BaP<sub>2</sub> (#7); r2SCAN+rVV10; unit cell volume: 479.2 Å³; number of atoms in the cell: 18; volume per atom: 26.62 Å³
Cu<sub>3</sub>AsSe<sub>2</sub>S<sub>2</sub> (#5); hybrid DFT (HSE06); unit cell volume (16 atoms): 319.7 Å³
LiInSn2O6 (R3); DFT-PBEsol; unit cell volume (hexagonal axes): 351.6 Å³; number of atoms in the cell: 30
AgFr<sub>2</sub>F<sub>6</sub> (#225); DFT-PBEsol; unit-cell volume (36 atoms): 765.0 Å³
Ni<sub>2</sub>GeSi (#26); DFT-PBE; unit-cell volume: 103.9 Å³; number of formula units Z: 2
AlCuPt<sub>2</sub> (#47); AM05; conventional cell volume (4 atoms): 54.17 Å³; volume per atom: 13.54 Å³
ZrTaSnTe6 (P3m1); r2SCAN+D3(BJ); unit cell volume: 271.5 Å³; number of atoms in the cell: 9
wurtzite BeO (P63mc); MS2; conventional cell volume: 27.28 Å³; number of formula units Z: 2; volume per atom: 6.820 Å³
Pd<sub>23</sub>RhCs<sub>6</sub>Te<sub>12</sub> (#8); DFT (r2SCAN); cell volume V: 2128 Å³; number of formula units Z: 2
TaHf<sub>3</sub>SiGe (#39); hybrid DFT (HSE06); cell volume: 436.4 Å³; number of atoms in the cell: 24
Na4NpO5 (I4/m); r2SCAN+rVV10; cell volume: 252.0 Å³; number of formula units Z: 2
GeTiN<sub>2</sub>O (#107); r2SCAN+rVV10; unit-cell volume: 137.6 Å³; number of formula units Z: 2; volume per atom: 13.76 Å³
face-centered cubic metallic silver; DFT-PBE; unit-cell volume (4 atoms): 71.24 Å³
CdAg<sub>3</sub>KC<sub>6</sub>N<sub>6</sub> (#149); MS1; unit cell volume: 355.1 Å³; number of formula units Z: 1
AlGaLi (#107); DFT (r2SCAN); unit cell volume: 98.10 Å³; number of formula units Z: 2
Ni<sub>2</sub>Ir<sub>2</sub>Ge<sub>3</sub>Si (#6); DFT (r2SCAN); volume of the unit cell: 114.9 Å³; number of atoms in the cell: 8